## trigonal Bi2Ba2Se5 in P-3m1, #164, As on the Se site (next to 3 Bi), 1 in every 20 substituted
PBEsol results
remark: doubtful: the moment doesn't fit the electron count, so bands are partly filled on this k-mesh
net spin magnetisation per cell: 0.778 μB
largest on-site spin moment: 0.447 μB

## hexagonal InAuNb in P63/mmc, #194
PBEsol results
heat of formation: -0.03 eV per atom

## orthorhombic WNd2O6 in P212121, #19
r2SCAN+U with the gap of HSE06, with independent particles results
extinction coefficient κ of the film at a wavelength of 193 nm: 1.22
Re(ñ) of the film at 193 nm: 2.18

## monoclinic ZnCdMgO3 in P21/m, #11
MVS results
hole effective mass (harmonic mean over directions): 0.932 m_0